P-3m1 TiTe2(0001) on R-3m AgInO2(01-12) / r2SCAN+rVV10 (remark: this method failed a lab check: work of separation) / ideal work of separation: 0.520 J/m^2
cubic CoSi2 (111)/tetragonal Pt3Ge (101) / r2SCAN+rVV10 / ideal work of separation: 3.33 J/m^2 / d_min (film–substrate): 2.33 Å / work function of CoSi2 minus that of Pt3Ge: -0.22 eV
orthorhombic Te2SO7 (010)/monoclinic MgV2O6 (001) / r2SCAN+rVV10 / ideal work of separation: 0.17 J/m^2 / d_min (film–substrate): 2.35 Å / interface dipole (ID): -0.53 eV
NaCl-type TbTe (100)/cubic Y3Al5O12 (100) / r2SCAN+rVV10 (remark: this method failed a lab check: work of separation) / ideal work of separation: 1.06 J/m^2
cubic Sr3SnO (110)/fcc Cu (100), fit 3 / r2SCAN+rVV10 / ideal work of separation: 1.09 J/m^2 / d_min (film–substrate): 2.61 Å / work function of Sr3SnO minus that of Cu: -2.75 eV
P63/mmc Tm(0001) on P-4m2 InGaAs2(100) [zincblende (110)] / r2SCAN+rVV10 (remark: this method failed a lab check: work of separation) / ideal work of separation: 2.36 J/m^2
hexagonal Ni3N (0001)/trigonal HfTe2 (0001) / r2SCAN+rVV10 / ideal work of separation: 1.42 J/m^2 / d_min (film–substrate): 2.42 Å / work function of Ni3N minus that of HfTe2: 0.433 eV
α-Al (111)/cuprite Cu2O (111) / r2SCAN+rVV10 (remark: this method failed a lab check: work of separation) / ideal work of separation: 2.11 J/m^2
cubic ZnS (110)/cubic CaF2 (110) / r2SCAN+rVV10 / ideal work of separation: 0.80 J/m^2 / d_min (film–substrate): 2.08 Å / interface dipole (ID): 1.96 eV
rhombohedral CaSnF6 (01-12)/tetragonal HgCdTe2 (100) [zincblende (110)] / r2SCAN+rVV10 / ideal work of separation: 0.23 J/m^2 / d_min (film–substrate): 2.40 Å / interface dipole (ID): -0.11 eV
rhombohedral ZrCl2 (0001)/tetragonal HgCdTe2 (100) [zincblende (110)] / r2SCAN+rVV10 / ideal work of separation: 0.16 J/m^2 / d_min (film–substrate): 3.52 Å / interface dipole (ID): -0.14 eV
monoclinic HfO2 (10-1)/trigonal SrZn2P2 (10-11) / r2SCAN+rVV10 / ideal work of separation: 0.943 J/m^2 / d_min (film–substrate): 1.98 Å / interface dipole (ID): 0.271 eV
cubic MgRh2O4 (100)/tetragonal AgAlSe2 (101) / r2SCAN+rVV10 / ideal work of separation: 2.82 J/m^2 / d_min (film–substrate): 1.71 Å / interface dipole (ID): -0.38 eV
rhombohedral Ni3Se2 (10-11)/α-Ta (100) / r2SCAN+rVV10 / ideal work of separation: 3.70 J/m^2 / d_min (film–substrate): 2.45 Å / work function of Ni3Se2 minus that of Ta: 0.717 eV
Pn-3m Cu2O(110) on Fm-3m MgO(100) / r2SCAN+rVV10 / ideal work of separation: 0.930 J/m^2 / d_min (film–substrate): 2.03 Å / interface dipole (ID): 0.733 eV
Au(001) on Li2SiO3(100) (lithium metasilicate structure) / r2SCAN+rVV10 (remark: this method failed a lab check: a work of adhesion's change between two substrates) / ideal work of separation: 0.50 J/m^2 / work of adhesion W_ad (at most 2γ_metal): 0.50 J/m^2 / wetting angle: 130 °
hexagonal LaZn5 (0001)/monoclinic MoO2 (010) / r2SCAN+rVV10 / ideal work of separation: 2.06 J/m^2 / d_min (film–substrate): 1.94 Å / work function of LaZn5 minus that of MoO2: -2.40 eV
cubic GaN (100)/B1 NaI (100) / r2SCAN+rVV10 / ideal work of separation: 1.16 J/m^2 / d_min (film–substrate): 2.38 Å / interface dipole (ID): -0.40 eV
hexagonal AlB2 (0001)/sulvanite-type Cu3VSe4 (110) / r2SCAN+rVV10 (remark: this method failed a lab check: work of separation) / ideal work of separation: 0.75 J/m^2
tetragonal CuAl2 (110)/trigonal CaCd2Sb2 (0001) / r2SCAN+rVV10 (remark: this method failed a lab check: work of separation) / ideal work of separation: 1.49 J/m^2
rhombohedral RbLuS2 (0001)/ε-GaSe (0001) / r2SCAN+rVV10 / ideal work of separation: 0.298 J/m^2 / d_min (film–substrate): 3.71 Å / interface dipole (ID): -2.87 eV
cubic Laves phase ZrW2 (111)/TiO2 (101) (P42/mnm) / r2SCAN+rVV10 (remark: this method failed a lab check: work of separation) / ideal work of separation: 3.18 J/m^2
monoclinic V2O5 (001)/hexagonal GaS (0001) / r2SCAN+rVV10 / ideal work of separation: 0.214 J/m^2 / d_min (film–substrate): 3.10 Å / interface dipole (ID): 1.43 eV
trigonal SrGeTeO6 (11-20)/TiO2 (101) (P42/mnm) / r2SCAN+rVV10 / ideal work of separation: 1.63 J/m^2 / d_min (film–substrate): 1.88 Å / interface dipole (ID): -0.140 eV